formula; space group; system; functional; energy release (−ΔE) on reactive uptake of O2 [eV per molecule]; first-step O2 uptake by mass [%]
Ti8C2N3; C2/m; species: O2; r²SCAN; 10.70; 2.3